Calculated properties

1. L21 Co2MnGa, transition: Curie: r²SCAN linear response MFA Curie temperature from linear-response Jij 595 K, θCW (linear response) 479 K, energy width of the spin-wave dispersion from a linear-response (LR) calculation 434 meV